compound; space group; theory; result
GaAl6N4As3; R3m; r2SCAN; unit-cell volume (hexagonal axes, Z = 3) 637.9 Å³
Ga12Al4AsP15; R3m; r2SCANh; "unit-cell volume (hexagonal axes) 1957 Å³; number of formula units Z 3"